Simulation summary

- monoclinic Tl2Nb3Cl9 (C2/m, no. 12): r²SCAN+rVV10 enthalpy of formation -1.52 eV/atom